First-principles data

MgNa2SnSSe3 (Cm) by PBEsol -> elastic Debye temperature 143.5 K
In3AlSb4 (#121) by HSE06 + spin-orbit coupling -> undoped carriers of each sign (600 K) 9e+15 per cm³, undoped carriers of each sign (900 K) 1.7e+17 per cm³
Ag2Mn(BO3)2 (#148), T/K = 600 by r2SCAN+U -> lattice thermal conductivity 1.7 W/(m K), isotopically pure lattice thermal conductivity 1.7 W/(m K), lattice thermal conductivity in 100 nm grains 1.6 W/(m K), lattice thermal diffusivity 0.50 mm²/s, isochoric heat capacity 3.41 MJ/(m³ K), heat capacity weighted anharmonic linewidth percent of frequency 5.3
IrCo4Ni (#5) by r2SCAN (remark: doubtful: it includes the strain energy of another functional's geometry) -> formation energy 0.00 eV per atom